First-principles data

DFT (r2SCAN) run on Y3Sc5S8 (R-3m) finished: permittivity at 633 nm (ε1) = -6.3, permittivity at 633 nm (ε2) = 1.9
DFT (r2SCAN) run on NaEr(SO4)2 (P21/m) finished: electron density of states mass = 5.8 m_e, effective density of conduction states at 300 K = 3.5e+20 per cm³, distance to the next conduction band = 0.00 eV, hole mass = 5.0 m_e, hole density of states mass = 11 m_e, effective density of valence states at 300 K = 8.8e+20 per cm³
hybrid DFT (HSE06) run on K2Zr(BO3)2 (R-3m), zirconium on the potassium site finished: transition level above valence band (+3/+2) = 2.40 eV, transition level below conduction band (+3/+2) = 2.89 eV, transition level above valence band (+2/+1) = 3.51 eV, transition level below conduction band (+2/+1) = 1.79 eV, transition level above valence band (+1/0) = 4.39 eV, transition level below conduction band (+1/0) = 0.91 eV
DFT (r2SCAN) run on Er2SiO4S (Cmce) finished: elastic constant (C44) = 66.2 GPa, elastic constant (C55) = 59.9 GPa, elastic constant (C66) = 56.4 GPa
DFT (r2SCAN) run on Co3MnSe4 (P-43m) finished: mean phonon frequency = 165 cm-1, Debye temperature of the mean phonon frequency = 317 K, widest phonon gap = 12 cm-1, zero point energy = 30.7 meV/atom, isochoric specific heat at 298 K = 0.343 J/(g K)
DFT (r2SCAN) run on CaPdAuSi2 (I-4m2) finished: reflectance (450 nm) = 41 %, reflectance (550 nm) = 48 %, reflectance (633 nm) = 57 %, reflectance (650 nm) = 57 %
r2SCAN with HSE06 band edges run on monoclinic ZrO2, interstitial copper atom, in the growth that favours it most (remark: further charges may be stable) finished: formation energy with Fermi level at valence band top (charge +3) = -3.95 eV, formation energy with Fermi level at valence band top (charge +2) = -2.84 eV, formation energy with Fermi level at valence band top (charge +1) = -0.47 eV, formation energy with Fermi level at valence band top (charge 0) = 4.14 eV, formation energy with Fermi level at valence band top (charge -1) = 8.53 eV
hybrid DFT (HSE06) run on Pb4Cd2Se5Te (P-3m1), -0.75% biaxial strain in the (0001) plane finished: lowest optical phonon at the zone centre (negative if imaginary) = 25.81 cm⁻¹
DFT (r2SCAN) run on BeAl2S4 (I-42m), at 600 K finished: cubic forces at classical thermal displacements percent of harmonic = 22, four phonon percent of heat carrying phonons scattering = 10, tunnelling percent of conductivity = 2
DFT (r2SCAN) run on Zr5Sn3N (P63/mcm) finished: calculated band gap with spin-orbit coupling = 0.00 eV
DFT (r2SCAN) run on MoRu3 (P-6m2), neutral vacancy on the molybdenum sublattice, Mo-rich finished: unrelaxed formation energy = 2.42 eV, change of net moment = 0.0 μB
DFT (PBEsol) run on Te (P3121), -0.5% uniaxial strain along [0001] (remark: doubtful: it relaxed to a cell whose proportions differ from the given one's by over 8%) finished: lowest optical phonon at the zone centre (negative if imaginary) = 81.95 cm⁻¹
r2SCAN+rVV10 run on C16H12Cl2O2S (P-1) finished: energy above hull = 238 meV/atom, cohesive energy = 5.05 eV/atom, density = 1.62 g/cm³
DFT (r2SCAN) run on Y6MnSn2 (P-62m), 119Sn Mössbauer spectrum finished: isomer shift against CaSnO3 or SnO2 (Sn) = 1.76 mm/s, quadrupole splitting (Sn) = -0.40 mm/s, field gradient Vzz (Sn) = 4.77 ×10²¹ V/m², field gradient's asymmetry (Sn) = 0.00
r2SCAN+rVV10 run on C30H32N6NiO4P2S4 (P-1) finished: electrons per atom (filled shells, C 2p) = 2.7, band centre from the valence band top (filled shells, C 2p) = -5.90 eV, electrons per atom (filled shells, P 3p) = 1.7, band centre from the valence band top (filled shells, P 3p) = -5.88 eV, electrons per atom (filled shells, O 2p) = 4.4, band centre from the valence band top (filled shells, O 2p) = -5.43 eV
hybrid DFT (HSE06) run on ZrZnAl2 (Cmmm) finished: density of states within about 0.4 eV of the Fermi level = 0.219 states/eV per atom, highest zone-centre vibration of the computed cell = 341.6 cm⁻¹